First-principles data

## CaTi2Pd9 (space group P4/mmm)
r²SCAN results
bulk modulus K: 155 GPa

## CaPtSi (space group Pnma), (010)-oriented surface, 8.7 Å thick film
r²SCAN+SOC results
D(E) averaged from about 0.2 eV below to about 0.2 eV above E$_{F}$: 0.421 states/eV per atom

## Cu$_{2}$GeHgSe$_{2}$Te$_{2}$ (space group Amm2)
PET-MAD-S 1.6 (machine-learned potential) results
Hill shear modulus: 21.40 GPa
aggregate Young's modulus Y (VRH): 56.76 GPa
frequency of the highest optical mode at Γ in the computed cell: 243.6 1/cm
relative energy vs. Fmm2 ordering: 0.163 meV/atom
isotropic Poisson ratio (VRH): 0.326
polycrystalline P-wave velocity: 3.571 km/s

## CrGaMnW (space group F-43m)
r²SCAN results
lightness (L*): 80
a*: -2
color parameter b*: -4
C*: 4

## CsI$_{6}$SrV (space group C2)
r²SCAN+U+rVV10 results
E$_{VBM}$ − E$_{VBM}$(opposite spin): 0.10 eV
absolute difference between majority- and minority-spin CBM energies: 1.30 eV

## ordered Ba$_{0.1875}$Sr$_{0.8125}$ (space group Amm2)
r²SCAN results
11 component of the elastic stiffness tensor in Voigt notation: 12.9 GPa
12 component of the elastic stiffness tensor in Voigt notation: 9.7 GPa
13 component of the elastic stiffness tensor in Voigt notation: 9.1 GPa
22 component of the elastic stiffness tensor in Voigt notation: 23.1 GPa
23 component of the elastic stiffness tensor in Voigt notation: 0.0 GPa
33 component of the elastic stiffness tensor in Voigt notation: 23.8 GPa

## AlGa$_{3}$N$_{3}$Sb (space group Cm), under biaxial strain of +2.4% in the (001) plane
GGA-PBEsol results
frequency of the lowest Γ-point optical mode (negative values denote imaginary frequencies): 105.8 1/cm

## Cs2Ni3S4 (space group P63/mmc), N on S's site, site 4e at 0 0 0.15, in the growth that favours it most
r²SCAN+rVV10 with HSE06 band edges results
ΔE$_{f}$(q = +1) with the Fermi energy at the VBM: 1.77 eV
ΔE$_{f}$(q = 0) with the Fermi energy at the VBM: 2.24 eV
ΔE$_{f}$(q = -1) with the Fermi energy at the VBM: 3.67 eV

## Au$_{10}$BiSr (space group Pmmm)
r²SCAN results
density of states at the Fermi level: 0.32 per eV per atom

## hexagonal samarium phosphate
r²SCAN results
11 component of the elastic stiffness tensor in Voigt notation: 184 GPa
12 component of the elastic stiffness tensor in Voigt notation: 65.3 GPa
13 component of the elastic stiffness tensor in Voigt notation: 62.8 GPa
33 component of the elastic stiffness tensor in Voigt notation: 259 GPa
44 component of the elastic stiffness tensor in Voigt notation: 47.3 GPa

## ordered Mg$_{0.25}$Hg$_{0.75}$Se (space group I-42m)
HSE06+SOC results
600 K thermoelectric power (TEP) without doping: -455 μV K⁻¹
900 K thermoelectric power (TEP) without doping: -297 μV K⁻¹

## amorphous La$_{0.32}$Lu$_{0.3}$Al$_{0.2}$Hf$_{0.18}$O$_{1.59}$
r²SCAN+rVV10 results
remark: a learned potential made the glass
mass density: 7.277 g/cc
elastic modulus (E): 116.045 GPa
average cation coordination number: 6.013
average bond distance: 2.250 Å
formation energy E$_{f}$: -3.643 eV/atom

## BiPd$_{8}$Sn$_{2}$ (space group C2/m)
SevenNet-0 (machine-learned potential) results
remark: without LO-TO splitting
ω$_{max}$(Γ): 170 1/cm

## NaMgAuTe2 (space group P2/c)
r²SCAN+rVV10 results
closest Au–Te contact distance: 2.59 Å
closest Mg–Te contact distance: 2.86 Å
closest Na–Te contact distance: 3.16 Å

## NbWSe4 (space group P-6m2)
r²SCAN+rVV10 results
11 component of the elastic stiffness tensor in Voigt notation: 175 GPa
12 component of the elastic stiffness tensor in Voigt notation: 48.6 GPa
13 component of the elastic stiffness tensor in Voigt notation: 10.6 GPa
33 component of the elastic stiffness tensor in Voigt notation: 50.3 GPa
44 component of the elastic stiffness tensor in Voigt notation: 12.0 GPa

## Al$_{4}$CuNiSr$_{2}$ (space group Amm2)
r²SCAN results
Drude plasma frequency: 4.23 eV
v$_{F}$,rms: 5.65 ×10⁵ m/s
figure of merit ρ$_{0λ}$: 16.6 ×10⁻¹⁶ Ω m²
ħω_p,min: 3.47 eV
Drude plasma energy (maximum over directions): 4.66 eV
best-axis ρλ: 14.5 ×10⁻¹⁶ Ω m²

## In$_{3}$Ir$_{2}$TiZr$_{2}$ (space group Amm2)
r²SCAN results
zirconium electric field gradient (V$_{zz}$): 10.7 ×10²¹ V/m²
Zr-site field-gradient asymmetry parameter: 0.36
Zr NQCC (absolute value): 45.4 MHz
highest-frequency Zr NQR line: 13.3 MHz
titanium electric field gradient (V$_{zz}$): 5.07 ×10²¹ V/m²
Ti-site field-gradient asymmetry parameter: 0.42

## AgBaP (space group P6$_{3}$/mmc), conduction-band electrons
r²SCAN+SOC results
remark: The undoped crystal's own electrons and holes change the coefficient by 10 μV/K or more up to 10¹⁹ per cm³ at 600 K and up to 10²⁰ at 900 K, and the second set's often at heavier doping and lower temperature too. Those values, of which some even have their sign reversed, hang on the gap, and on giving electrons and holes the same relaxation time. r2SCAN usually makes a gap too narrow. HSE06 gives these bands a gap of 0.74 eV
thermoelectric power (TEP) at 900 K with doping of 1e+18 per cubic centimetre: 90 μV K⁻¹
thermoelectric power (TEP) at 900 K with doping of 1e+19 per cubic centimetre: -110 μV K⁻¹
thermoelectric power (TEP) at 900 K with doping of 1e+20 per cubic centimetre: -306 μV K⁻¹
thermoelectric power (TEP) at 900 K with doping of 1e+21 per cubic centimetre: -156 μV K⁻¹

## sodium hydrogen cyanamide (space group Pbcm)
r²SCAN results
electronic band gap at the r2SCAN level without SOC: 4.68 eV

## Pt$_{3}$SSe$_{7}$Sn (space group P3m1), neutral vacancy on the Pt sublattice (V$_{Pt}$) (site 1 of 3), 36-atom cell, chemical potentials of the pure elements
rVV10 results
formation enthalpy: 3.01 eV

## SSbSc$_{2}$ (space group R-3m)
r²SCAN results
Sc 3d PDOS at E$_{F}$ (states/eV/Sc atom): 0.77
Sb 5s PDOS at E$_{F}$ (states/eV/Sb atom): 0.006
Sb 5p PDOS at E$_{F}$ (states/eV/Sb atom): 0.14
S 3p PDOS at E$_{F}$ (states/eV/S atom): 0.051

## AsHf$_{4}$Si (space group P4/mcc)
r²SCAN results
average volume per atom: 18.7 Å³ per atom

## NaInCl2 (space group Cm)
r²SCAN+rVV10 results
formation enthalpy: -1.52 eV/atom

## Ga$_{4}$O$_{7}$Sr (space group C2/c)
r²SCAN+SOC results
r2SCAN+SOC band gap: 3.21 eV

## ScHf4Ti (space group C2)
r²SCAN results
imaginary part of the interband dielectric function at 0.5 eV: 41
imaginary part of the interband dielectric function at 0.75 eV: 47
imaginary part of the interband dielectric function at 1 eV: 42
imaginary part of the interband dielectric function at 1.25 eV: 31
imaginary part of the interband dielectric function at 1.5 eV: 24
imaginary part of the interband dielectric function at 2 eV: 25

## O$_{4}$SeTl (space group R32)
r²SCAN results
E_above_hull: 20 meV/atom
cohesive energy E$_{c}$: 3.42 eV/atom
ρ: 5.93 g/cc
formation enthalpy with spin-orbit coupling: -0.728 eV/atom

## O$_{2}$RbY (space group R-3m), O self-interstitial (O$_{i}$), defect formation energy minimized over growth conditions
r²SCAN with HSE06 band edges results
remark: further charges may be stable
formation energy for E$_{F}$ in the middle of the band gap: 2.16 eV

## GeHf$_{3}$ (space group P4$_{2}$/n)
r²SCAN results
shear modulus: 69 GPa
elastic modulus (E): 175 GPa

## LaPtTe (space group C2/m)
r²SCAN+rVV10 results
average volume per atom: 27.7 Å³ per atom

## Ti5Ge2Sb2 (space group Cmce)
r²SCAN results
imaginary part of the interband dielectric function at 0.5 eV: 65
imaginary part of the interband dielectric function at 0.75 eV: 48
imaginary part of the interband dielectric function at 1 eV: 35
imaginary part of the interband dielectric function at 1.25 eV: 24
imaginary part of the interband dielectric function at 1.5 eV: 20
imaginary part of the interband dielectric function at 2 eV: 13

## Br$_{8}$Na$_{2}$NpSr (space group P2/m)
r²SCAN+rVV10 results
electron DOS effective mass: 8.3 m₀
effective density of states at the conduction band edge at 300 K: 6e+20 per cm³
CB1–CB2 separation within the CBM spin channel: 0.00 eV
spin splitting between the conduction band edges: 0.82 eV
hole effective mass: 6.8 m₀
valence band DOS mass: 4.3 m₀

## Fe$_{2}$Mo Laves phase
r²SCAN+SOC results
m$_{orb}$(Mo) for M ∥ c: -0.010 μ_B
orbital moment μ$_{L}$ of Mo for spins parallel to the a axis: -0.015 μ_B